DFT results

Crystal & Space group & Functional & Result \\
\hline
AlSnCu & Ima2 & optB86b-vdW & unit cell volume 212.1 Å³; number of formula units Z 4 \\
Ca$_2$ZnN$_2$ & I4/mmm & DFT-r2SCAN & unit cell volume 159.5 Å³; number of atoms in the cell 10 \\
V4Ni2N & Fd-3m & DFT-r2SCAN & unit cell volume (112 atoms) 1253 Å³; volume per atom 11.19 Å³ \\
TiNi$_2$ & Fd$\bar{3}$m & WC & unit cell volume 290.9 Å³; number of formula units Z 8; volume per atom 12.12 Å³ \\